{"compound": "KTlO", "space_group": "C2/m", "system": "+0.8% uniaxial strain along [100]", "method": "HSE06", "maximum first-shell bond length around oxygen [Å]": 2.757}